Computed values

Task: estimate the HSE06 result for Mn₆O₇F₅ [No. 8].
Answer: sizes of the largest moments within atomic spheres (Mn) 3.34 μB

Q: What does HSE06 give for RbK2GdCr2O8 [C2]?
A: The sizes of the largest moments within atomic spheres (Gd) is 6.85 μB and the sizes of the largest moments within atomic spheres (Cr) is 0.75 μB.

Q: What does HSE06 give for V₂O₃F₂ [No. 2]?
A: The sizes of the largest moments within atomic spheres (V) is 0.80 μB and the sizes of the largest moments within atomic spheres (O) is 0.11 μB.

Task: estimate the HSE06 result for RbCrCl₃ [No. 15].
Answer: sizes of the largest moments within atomic spheres (Cr) 3.42 μB

Task: estimate the HSE06 result for Ti4SnS8 [R-3m].
Answer: sizes of the largest moments within atomic spheres (Ti) 0.45 μB

Q: What does HSE06 give for Rb2N2Cl [C2/m]?
A: The sizes of the largest moments within atomic spheres (N) is 0.15 μB.

Task: estimate the HSE06 result for FeSc(AsO₄)₂ [No. 119].
Answer: sizes of the largest moments within atomic spheres (Fe) 4.16 μB

Task: estimate the HSE06 result for Na₆FeBr₂Cl₆ [No. 225].
Answer: sizes of the largest moments within atomic spheres (Fe) 3.65 μB

Q: What does HSE06 give for CuNi(CN)₄ [No. 63]?
A: The sizes of the largest moments within atomic spheres (Cu) is 0.76 μB.

Task: estimate the HSE06 result for Cr2SnTeO8 [Cmmm].
Answer: sizes of the largest moments within atomic spheres (Cr) 2.45 μB

Task: estimate the HSE06 result for HgMnI2 [R-3m].
Answer: sizes of the largest moments within atomic spheres (Mn) 4.62 μB

Q: What does HSE06 give for TlMn₂O₄ [No. 15]?
A: The sizes of the largest moments within atomic spheres (Mn) is 4.13 μB.

Q: What does HSE06 give for C₁₁H₁₀ClCuN₃O₂ [No. 2]?
A: The sizes of the largest moments within atomic spheres (Cu) is 0.73 μB.

Q: What does HSE06 give for CaY₃Mn₄O₁₂ [No. 6]?
A: The sizes of the largest moments within atomic spheres (Mn) is 3.35 μB.

Q: What does HSE06 give for Co₆(P₃O₁₀)(P₂O₇)₂ [No. 11]?
A: The sizes of the largest moments within atomic spheres (Co) is 2.84 μB.

Q: What does HSE06 give for Li₂FeSnO₄ [No. 15]?
A: The sizes of the largest moments within atomic spheres (Fe) is 3.43 μB.

Q: What does HSE06 give for BiMn₆O₈(PO₄) [No. 216]?
A: The sizes of the largest moments within atomic spheres (Mn) is 3.73 μB.

Task: estimate the HSE06 result for Cu₄NiS₄ [No. 121].
Answer: sizes of the largest moments within atomic spheres (Ni) 1.28 μB

Task: estimate the HSE06 result for Ca₆NbO₈ [No. 225].
Answer: sizes of the largest moments within atomic spheres (Nb) 0.45 μB

Q: What does HSE06 give for Zn2FeTaO6 [P21/m]?
A: The sizes of the largest moments within atomic spheres (Fe) is 4.07 μB.

Q: What does HSE06 give for Ta₂PtSe₆ [No. 12]?
A: The sizes of the largest moments within atomic spheres (Ta) is 0.22 μB.

Task: estimate the HSE06 result for V₃O₄F₂ [No. 1].
Answer: sizes of the largest moments within atomic spheres (V) 1.53 μB

Task: estimate the HSE06 result for Sr₂YGaCr₂O₇ [No. 46].
Answer: sizes of the largest moments within atomic spheres (Cr) 2.79 μB

Task: estimate the HSE06 result for LiAgCuCl₄ [No. 74].
Answer: sizes of the largest moments within atomic spheres (Cu) 0.69 μB

Q: What does HSE06 give for K₂LiCoF₆ [No. 71]?
A: The sizes of the largest moments within atomic spheres (Co) is 3.21 μB and the sizes of the largest moments within atomic spheres (F) is 0.11 μB.

Q: What does HSE06 give for MnAlPaO₅ [No. 15]?
A: The sizes of the largest moments within atomic spheres (Mn) is 3.93 μB.

Task: estimate the HSE06 result for Rb4PtP2 [R-3m].
Answer: sizes of the largest moments within atomic spheres (Pt) 0.52 μB and sizes of the largest moments within atomic spheres (P) 0.23 μB

Task: estimate the HSE06 result for Sr₂MnCl₆ [No. 14].
Answer: sizes of the largest moments within atomic spheres (Mn) 4.45 μB

Q: What does HSE06 give for AcFeHfO₅ [No. 15]?
A: The sizes of the largest moments within atomic spheres (Fe) is 3.81 μB and the sizes of the largest moments within atomic spheres (O) is 0.17 μB.

Task: estimate the HSE06 result for TlVI₄ [No. 2].
Answer: sizes of the largest moments within atomic spheres (V) 2.02 μB

Task: estimate the HSE06 result for Fr₃Mn₂I₈ [No. 166].
Answer: sizes of the largest moments within atomic spheres (Mn) 4.40 μB

Q: What does HSE06 give for KYbFeO₃ [No. 63]?
A: The sizes of the largest moments within atomic spheres (Fe) is 3.14 μB, the sizes of the largest moments within atomic spheres (Yb) is 0.97 μB and the sizes of the largest moments within atomic spheres (O) is 0.14 μB.